r2SCAN meta-GGA predicts that MgScZr2N4 (P4/mmm) has a total magnetic moment of 0.00 μB per formula unit. r2SCAN meta-GGA predicts that MoCrPt6 intermetallic (P4/mmm) has a total magnetic moment of 4.63 μB per formula unit. HSE06 hybrid DFT predicts that CrPtNi6 intermetallic (Fmmm) (remark: another spin order may be lower) has a total magnetic moment of 9.20 μB per formula unit. r2SCAN meta-GGA predicts that Bi2FeAlO6 (Pc) has a total magnetic moment of 0.00 μB per formula unit. r2SCAN+rVV10 predicts that Ni3FeSe8 (C2/m) has a total magnetic moment of 0.00 μB per formula unit. HSE06+D3 gives BaSnS3 (Pnma) a total magnetic moment of 0.00 μB per formula unit. r2SCAN meta-GGA predicts that NiAs-type TiTe (remark: the magnetic order is undecided) has a total magnetic moment of 0.11 μB per formula unit. r2SCAN+rVV10 predicts that TeI2 (P-3m1) has a total magnetic moment of 0.00 μB per formula unit. r2SCAN+U predicts that tetragonal scheelite BiVO4 (I41/a) has a total magnetic moment of 0.00 μB per formula unit. r2SCAN+rVV10 gives Rb2CuTaSe4 (Fddd) a total magnetic moment of 0.00 μB per formula unit. r2SCAN meta-GGA gives Cu5Co3 intermetallic (P-6m2) (remark: another spin order may be lower) a total magnetic moment of 5.64 μB per formula unit. r2SCAN meta-GGA predicts that FeCeSiN (P4/nmm) has a total magnetic moment of 2.90 μB per formula unit. r2SCAN meta-GGA gives Ta2Be3Al intermetallic (P6_3/mmc) a total magnetic moment of 0.00 μB per formula unit. r2SCAN meta-GGA predicts that Ta6Mn5Ru intermetallic (Immm) has a total magnetic moment of 0.00 μB per formula unit. r2SCAN meta-GGA gives Mn2BeB7 (manganese beryllium boride) (Pm) a total magnetic moment of 0.00 μB per formula unit. DFT (PBE) predicts that Hf2Co21B6 (hafnium cobalt boride) (Fm-3m) has a total magnetic moment of 19.85 μB per formula unit. r2SCAN meta-GGA gives Y3Cu3Sb4 (yttrium copper antimonide) (I-43d) a total magnetic moment of 0.00 μB per formula unit. r2SCAN meta-GGA gives pyrite-type SiAs2 a total magnetic moment of 0.00 μB per formula unit. r2SCAN+U gives VNbSiO5 (C2/c) a total magnetic moment of 2.0 μB per formula unit. r2SCAN meta-GGA predicts that Ba3Ir4Ge4 (barium iridium germanide) (I-43m) has a total magnetic moment of 0.00 μB per formula unit. HSE06+D3 gives Ag2SiTe2Se (Cmc2_1) a total magnetic moment of 0.00 μB per formula unit. r2SCAN meta-GGA predicts that Ba2PbTiO6 (barium lead titanium oxide) (Fm-3m) has a total magnetic moment of 0.00 μB per formula unit. HSE06 hybrid DFT predicts that PbTi2O6 (Pbcn) has a total magnetic moment of 0.00 μB per formula unit. DFT-LDA gives MnFe3PdNi5 intermetallic (Pmm2) (remark: another spin order may be lower) a total magnetic moment of 12.13 μB per formula unit.